| formula | symmetry | case | functional | remark | result |
|---|---|---|---|---|---|
| HfIn2 | - | (001) film, thickness ≈ 13 Å, Ga substituted for the outermost In | DFT-LDA | - | D(E) averaged from about 0.2 eV below to about 0.2 eV above E_F 0.444 states/eV per atom |
| TiNiPt5 | P4/mmm | - | r²SCAN | - | D(E) averaged from about 0.2 eV below to about 0.2 eV above E_F 0.951 states/eV per atom; spin polarization near E_F -42.46 %; largest atomic spin magnetic moment 1.170 μ_B |
| Ca2AlF8 (100) | C2/m | 4.4 Å thick film | HSE | doubtful: the average over energy may be far from the value at the Fermi level itself, and can even change the other way | D(E) averaged from about 0.2 eV below to about 0.2 eV above E_F 0.408 states/eV per atom |
| HfNi5 | Cmmm | +1.5% biaxial strain in the (100) plane | rev-vdW-DF2 | doubtful: the average over energy may be far from the value at the Fermi level itself, and can even change the other way | D(E) averaged from about 0.2 eV below to about 0.2 eV above E_F 1.007 states/eV per atom |
| IrGe | P2_13 | lattice fixed to that of CoGe | WC | - | D(E) averaged from about 0.2 eV below to about 0.2 eV above E_F 0.103 states/eV per atom |
| MgSc3O | Pm-3m | under +4.5% shear between [110] and [001] | HSE | - | D(E) averaged from about 0.2 eV below to about 0.2 eV above E_F 0.432 states/eV per atom; E_strained − E_unstrained 9.554 meV per atom; shear stress component 3.773 GPa |
| SrRh2SiGe | I4mm | - | r²SCAN | - | D(E) averaged from about 0.2 eV below to about 0.2 eV above E_F 0.287 states/eV per atom |
| Y2Co2In | Immm | - | PBEsol+SOC | - | D(E) averaged from about 0.2 eV below to about 0.2 eV above E_F 0.854 states/eV per atom; largest atomic spin magnetic moment 0.319 μ_B; highest atom-resolved orbital moment m_L in absolute value 0.018 μ_B |
| TiSe2 | P6_3mc | (0001) in-plane biaxial strain of -3% | DFT-LDA | - | D(E) averaged from about 0.2 eV below to about 0.2 eV above E_F 0.366 states/eV per atom; E_strained − E_unstrained 17.56 meV per atom; ⟨σ_∥⟩ (tension positive) -4.500 GPa |
| Ag7Au | C2/m | - | HISS | - | D(E) averaged from about 0.2 eV below to about 0.2 eV above E_F 0.200 states/eV per atom |
| Ba3PtAu2Sb3 | R32 | - | GGA-PBEsol | - | D(E) averaged from about 0.2 eV below to about 0.2 eV above E_F 0.235 states/eV per atom; G_Hill 25.46 GPa; polycrystalline Young's modulus (Hill) 66.32 GPa; second-order elastic constant C11 116.1 GPa; second-order elastic constant C12 67.41 GPa; second-order elastic constant C13 25.04 GPa |
| MoCo2Ti | I-4m2 | at a pressure of 10 GPa | DFT-LDA | - | D(E) averaged from about 0.2 eV below to about 0.2 eV above E_F 1.042 states/eV per atom; mean Fermi speed 2.599 10⁵ m/s |
| Nb3Al5 | Pmmm | - | TM | - | D(E) averaged from about 0.2 eV below to about 0.2 eV above E_F 0.538 states/eV per atom |
| A15 W | - | +1% strain along [110], no Poisson relaxation | optB88-vdW | - | D(E) averaged from about 0.2 eV below to about 0.2 eV above E_F 0.322 states/eV per atom |
| Lu6PdIn2 | P-62m | - | mTASK | - | D(E) averaged from about 0.2 eV below to about 0.2 eV above E_F 0.804 states/eV per atom |
| IrCu2Al | F-43m | - | WC | - | D(E) averaged from about 0.2 eV below to about 0.2 eV above E_F 0.348 states/eV per atom; mean Fermi speed 7.330 10⁵ m/s |